DFT results

Tc2Ge (I4/mmm) | DFT (r2SCAN) | total magnetic moment: 0.00 μB per formula unit
Sn4BaSbSe4 (R-3m, #166) | DFT (PBE) | total spin moment per formula unit: 0.00 μB
Cu3Sr2O4Cl2 (I4/mmm, #139) | r2SCAN+U | total magnetic moment per formula unit: 1.00 μB
Ni2Co7Y3 (R3m, #160) | DFT (r2SCAN) (remark: the magnetic order is undecided) | net magnetic moment: 0.00 μB/formula unit
VTaO4 (P21/c, #14) | r2SCAN+U | total magnetic moment per formula unit: 0.00 μB
Zn4CuPS3 (R3m, #160) | DFT (r2SCAN) | magnetic moment per formula unit: 0.00 μB
SnMn2Si (P-6m2, #187) | revTPSS (remark: another spin order may be lower) | total spin moment: 4.02 μB/formula unit
TiSe2O6 (P21/c, #14) | r2SCAN+rVV10 | magnetic moment: 0.00 μB/formula unit
Ir3Fe (R-3m, #166) | DFT (r2SCAN) (remark: doubtful: two programs disagree under PBEsol; another spin order may be lower) | total magnetic moment per formula unit: 3.68 μB
VCd2O4 (P4322, #95) | PBE+U (remark: another spin order may be lower) | magnetic moment: 1.00 μB per formula unit
Hf3Ni2Ge3 (Cmcm) | DFT (PBE) | magnetic moment: 0.00 μB per formula unit
TbLiTe2 (I41/amd, #141) | r2SCAN+rVV10 (remark: 4f moments left out) | magnetic moment: 0.00 μB/formula unit
RbICl (I4/mmm, #139) | r2SCAN+rVV10 | magnetic moment per formula unit: 0.00 μB
PdCo2SiO4 (Fmm2, #42) | LDA+U (remark: another spin order may be lower) | magnetic moment per formula unit: 6.0 μB
RbNaNb2Se4 (R3m) | r2SCAN+rVV10 | magnetic moment: 0.00 μB per formula unit
NaRu2As2 (Pnma) | DFT (PBEsol) | magnetic moment: 0.00 μB per formula unit
SnIn2ZnO6 (R3, #146) | r2SCANh | magnetic moment per formula unit: 0.00 μB
LuIn2 (Cmmm) | DFT (r2SCAN) | total spin moment: 0.00 μB/formula unit
Al10Si2O19 (Pm, #6) | r2SCAN+rVV10 | net moment: 0.00 μB/formula unit
Al6IrRuFe4 (I4/mmm, #139) | rev-vdW-DF2 (remark: another spin order may be lower) | magnetic moment: 2.84 μB/formula unit
Pt9Nb4Ti4 (I4mm, #107) | DFT (PBEsol) | magnetic moment per formula unit: 0.00 μB
PdFeSe (P4/nmm, #129) | DFT (r2SCAN) | total magnetic moment: 0.00 μB per formula unit
In2CuCa (Cmcm, #63) | DFT (r2SCAN) | total spin moment per formula unit: 0.00 μB
PdNaGe (P4/nmm, #129) | DFT (r2SCAN) | total magnetic moment per formula unit: 0.00 μB